DFT results

amorphous Hf92Ge8 oxide by r2SCAN+rVV10 (remark: a learned potential made the glass; this method failed its lab check; its conductivities tend to be low) -> Allen–Feldman κ at 600 K 0.980 W/m·K
amorphous Si75Ca25 oxynitride with 51% N by r2SCAN+rVV10 (remark: a learned potential made the glass; this method failed its lab check; its conductivities tend to be low) -> Allen–Feldman κ at 600 K 1.18 W/m·K
amorphous Si₀.₇P₀.₁₆Mg₀.₁₄O₁.₉₄ by r2SCAN+rVV10 (remark: a learned potential made the glass; this method failed its lab check; its conductivities tend to be low) -> Allen–Feldman κ at 100 K 0.451 W/m·K, Allen–Feldman κ at 150 K 0.625 W/m·K, Allen–Feldman κ at 200 K 0.746 W/m·K, Allen–Feldman κ at 250 K 0.831 W/m·K, Allen–Feldman κ at 400 K 0.984 W/m·K, Allen–Feldman κ at 500 K 1.04 W/m·K
amorphous S₀.₅Te₀.₂₆Sb₀.₂₄ by r2SCAN+rVV10 (remark: a learned potential made the glass; this method failed its lab check; its conductivities tend to be low) -> Allen–Feldman κ at 100 K 0.148 W/m·K, Allen–Feldman κ at 150 K 0.161 W/m·K, Allen–Feldman κ at 200 K 0.167 W/m·K, Allen–Feldman κ at 250 K 0.170 W/m·K, Allen–Feldman κ at 400 K 0.174 W/m·K, Allen–Feldman κ at 500 K 0.175 W/m·K
amorphous silicon aluminum oxynitride (Si₀.₆₁Al₀.₃₉O₁.₁₈₂N₀.₄₁₅) by r2SCAN+rVV10 (remark: a learned potential made the glass; this method failed its lab check; its conductivities tend to be low) -> Allen–Feldman κ at 600 K 1.45 W/m·K
amorphous Ti82Bi18 oxide by r2SCAN+rVV10 (remark: a learned potential made the glass; this method failed its lab check; its conductivities tend to be low) -> Allen–Feldman κ at 100 K 0.433 W/m·K, Allen–Feldman κ at 150 K 0.649 W/m·K, Allen–Feldman κ at 200 K 0.809 W/m·K, Allen–Feldman κ at 250 K 0.923 W/m·K, Allen–Feldman κ at 400 K 1.11 W/m·K, Allen–Feldman κ at 500 K 1.16 W/m·K
amorphous Hf₀.₅₉Al₀.₃Ti₀.₁₁O₁.₈₅ by r2SCAN+rVV10 (remark: a learned potential made the glass; this method failed its lab check; its conductivities tend to be low) -> Allen–Feldman κ at 600 K 1.02 W/m·K
amorphous In50Ga35Zn9Al6 oxide by r2SCAN+rVV10 (remark: a learned potential made the glass; this method failed its lab check; its conductivities tend to be low) -> Allen–Feldman κ at 600 K 0.837 W/m·K
amorphous Te₀.₆₉Ge₀.₃₁ by r2SCAN+rVV10 (remark: a learned potential made the glass; this method failed its lab check; its conductivities tend to be low) -> Allen–Feldman κ at 100 K 0.119 W/m·K, Allen–Feldman κ at 150 K 0.123 W/m·K, Allen–Feldman κ at 200 K 0.125 W/m·K, Allen–Feldman κ at 250 K 0.126 W/m·K, Allen–Feldman κ at 400 K 0.127 W/m·K, Allen–Feldman κ at 500 K 0.127 W/m·K
amorphous Si21Se52Te27 by r2SCAN+rVV10 (remark: a learned potential made the glass; this method failed its lab check; its conductivities tend to be low) -> Allen–Feldman κ at 100 K 0.116 W/m·K, Allen–Feldman κ at 150 K 0.123 W/m·K, Allen–Feldman κ at 200 K 0.127 W/m·K, Allen–Feldman κ at 250 K 0.129 W/m·K, Allen–Feldman κ at 400 K 0.133 W/m·K, Allen–Feldman κ at 500 K 0.134 W/m·K
amorphous S₀.₇₁Si₀.₂₉ by r2SCAN+rVV10 (remark: a learned potential made the glass; this method failed its lab check; its conductivities tend to be low) -> Allen–Feldman κ at 600 K 0.252 W/m·K
amorphous In₀.₄₅Zn₀.₃₂Ge₀.₂₃O₁.₄₆ by r2SCAN+rVV10 (remark: a learned potential made the glass; this method failed its lab check; its conductivities tend to be low) -> Allen–Feldman κ at 600 K 0.789 W/m·K
amorphous Si₀.₅₁Ti₀.₂₅La₀.₁₈Zr₀.₀₆O₁.₉₁ by r2SCAN+rVV10 (remark: a learned potential made the glass; this method failed its lab check; its conductivities tend to be low) -> Allen–Feldman κ at 600 K 0.920 W/m·K
amorphous boron-carbon-hydrogen (5 at.% B, 80 at.% C and 15 at.% H, 1.950 g/cc) by r2SCAN+rVV10 (remark: a learned potential made the glass; this method failed its lab check; its conductivities tend to be low) -> Allen–Feldman κ at 600 K 2.07 W/m·K
amorphous Al₀.₆₈Hf₀.₁₉Si₀.₁₃O₁.₆₆ by r2SCAN+rVV10 (remark: a learned potential made the glass; this method failed its lab check; its conductivities tend to be low) -> Allen–Feldman κ at 100 K 0.410 W/m·K, Allen–Feldman κ at 150 K 0.627 W/m·K, Allen–Feldman κ at 200 K 0.795 W/m·K, Allen–Feldman κ at 250 K 0.920 W/m·K, Allen–Feldman κ at 400 K 1.13 W/m·K, Allen–Feldman κ at 500 K 1.20 W/m·K
amorphous ZnInGaOx (Zn:In:Ga = 35:33:32) by r2SCAN+rVV10 (remark: a learned potential made the glass; this method failed its lab check; its conductivities tend to be low) -> Allen–Feldman κ at 600 K 0.852 W/m·K
amorphous Sb₀.₃₆Te₀.₃₄Ge₀.₃ by r2SCAN+rVV10 (remark: a learned potential made the glass; this method failed its lab check; its conductivities tend to be low) -> Allen–Feldman κ at 100 K 0.147 W/m·K, Allen–Feldman κ at 150 K 0.153 W/m·K, Allen–Feldman κ at 200 K 0.155 W/m·K, Allen–Feldman κ at 250 K 0.156 W/m·K, Allen–Feldman κ at 400 K 0.158 W/m·K, Allen–Feldman κ at 500 K 0.158 W/m·K
amorphous Hf0.79Ta0.21O2.105 by r2SCAN+rVV10 (remark: a learned potential made the glass; this method failed its lab check; its conductivities tend to be low) -> Allen–Feldman κ at 600 K 0.933 W/m·K
amorphous Te₀.₆₃Si₀.₃₂Se₀.₀₅ by r2SCAN+rVV10 (remark: a learned potential made the glass; this method failed its lab check; its conductivities tend to be low) -> Allen–Feldman κ at 100 K 0.106 W/m·K, Allen–Feldman κ at 150 K 0.113 W/m·K, Allen–Feldman κ at 200 K 0.117 W/m·K, Allen–Feldman κ at 250 K 0.119 W/m·K, Allen–Feldman κ at 400 K 0.122 W/m·K, Allen–Feldman κ at 500 K 0.123 W/m·K
amorphous aluminum hafnium oxynitride (Al₀.₅₃Hf₀.₄₇O₀.₈₃₂N₀.₆₀₂) by r2SCAN+rVV10 (remark: a learned potential made the glass; this method failed its lab check; its conductivities tend to be low) -> Allen–Feldman κ at 100 K 0.356 W/m·K, Allen–Feldman κ at 150 K 0.521 W/m·K, Allen–Feldman κ at 200 K 0.657 W/m·K, Allen–Feldman κ at 250 K 0.761 W/m·K, Allen–Feldman κ at 400 K 0.942 W/m·K, Allen–Feldman κ at 500 K 1.00 W/m·K
amorphous Si60Al40 oxynitride with 32% N by r2SCAN+rVV10 (remark: a learned potential made the glass; this method failed its lab check; its conductivities tend to be low) -> Allen–Feldman κ at 600 K 1.46 W/m·K
amorphous Se₀.₇₂Ge₀.₁₉S₀.₀₉ by r2SCAN+rVV10 (remark: a learned potential made the glass; this method failed its lab check; its conductivities tend to be low) -> Allen–Feldman κ at 100 K 0.122 W/m·K, Allen–Feldman κ at 150 K 0.129 W/m·K, Allen–Feldman κ at 200 K 0.132 W/m·K, Allen–Feldman κ at 250 K 0.134 W/m·K, Allen–Feldman κ at 400 K 0.135 W/m·K, Allen–Feldman κ at 500 K 0.136 W/m·K
amorphous C (2.484 g/cc) by r2SCAN+rVV10 (remark: a learned potential made the glass; this method failed its lab check; its conductivities tend to be low) -> Allen–Feldman κ at 100 K 0.459 W/m·K, Allen–Feldman κ at 150 K 0.870 W/m·K, Allen–Feldman κ at 200 K 1.29 W/m·K, Allen–Feldman κ at 250 K 1.69 W/m·K, Allen–Feldman κ at 400 K 2.55 W/m·K, Allen–Feldman κ at 500 K 2.91 W/m·K
amorphous Hf₀.₅₄Sc₀.₄₆O₁.₇₇ by r2SCAN+rVV10 (remark: a learned potential made the glass; this method failed its lab check; its conductivities tend to be low) -> Allen–Feldman κ at 600 K 1.06 W/m·K
amorphous Ta₀.₅Hf₀.₂₈Al₀.₂₂O₂.₁₄ by r2SCAN+rVV10 (remark: a learned potential made the glass; this method failed its lab check; its conductivities tend to be low) -> Allen–Feldman κ at 100 K 0.364 W/m·K, Allen–Feldman κ at 150 K 0.504 W/m·K, Allen–Feldman κ at 200 K 0.612 W/m·K, Allen–Feldman κ at 250 K 0.693 W/m·K, Allen–Feldman κ at 400 K 0.835 W/m·K, Allen–Feldman κ at 500 K 0.882 W/m·K
amorphous ZnInOx (Zn:In = 56:44) by r2SCAN+rVV10 (remark: a learned potential made the glass; this method failed its lab check; its conductivities tend to be low) -> Allen–Feldman κ at 600 K 0.865 W/m·K
amorphous Si₀.₅₇Al₀.₁₆Mg₀.₁₆Sr₀.₁₁O₁.₆₅ by r2SCAN+rVV10 (remark: a learned potential made the glass; this method failed its lab check; its conductivities tend to be low) -> Allen–Feldman κ at 600 K 1.07 W/m·K
amorphous Al oxynitride with 40% N by r2SCAN+rVV10 (remark: a learned potential made the glass; this method failed its lab check; its conductivities tend to be low) -> Allen–Feldman κ at 600 K 1.94 W/m·K
amorphous Sn₀.₇₉Al₀.₀₇In₀.₀₇Zn₀.₀₇O₁.₈₆ by r2SCAN+rVV10 (remark: a learned potential made the glass; this method failed its lab check; its conductivities tend to be low) -> Allen–Feldman κ at 100 K 0.436 W/m·K, Allen–Feldman κ at 150 K 0.586 W/m·K, Allen–Feldman κ at 200 K 0.691 W/m·K, Allen–Feldman κ at 250 K 0.765 W/m·K, Allen–Feldman κ at 400 K 0.883 W/m·K, Allen–Feldman κ at 500 K 0.919 W/m·K
amorphous silicon lanthanum aluminum oxynitride (Si₀.₅₈La₀.₂₅Al₀.₁₇O₀.₈₀₄N₀.₆₅₈) by r2SCAN+rVV10 (remark: a learned potential made the glass; this method failed its lab check; its conductivities tend to be low) -> Allen–Feldman κ at 100 K 0.356 W/m·K, Allen–Feldman κ at 150 K 0.526 W/m·K, Allen–Feldman κ at 200 K 0.653 W/m·K, Allen–Feldman κ at 250 K 0.746 W/m·K, Allen–Feldman κ at 400 K 0.908 W/m·K, Allen–Feldman κ at 500 K 0.964 W/m·K
amorphous Te₀.₇₈Se₀.₁₅Ga₀.₀₇ by r2SCAN+rVV10 (remark: a learned potential made the glass; this method failed its lab check; its conductivities tend to be low) -> Allen–Feldman κ at 100 K 0.130 W/m·K, Allen–Feldman κ at 150 K 0.135 W/m·K, Allen–Feldman κ at 200 K 0.136 W/m·K, Allen–Feldman κ at 250 K 0.137 W/m·K, Allen–Feldman κ at 400 K 0.138 W/m·K, Allen–Feldman κ at 500 K 0.138 W/m·K
amorphous Y55Hf45 oxynitride with 27% N by r2SCAN+rVV10 (remark: a learned potential made the glass; this method failed its lab check; its conductivities tend to be low) -> Allen–Feldman κ at 600 K 0.934 W/m·K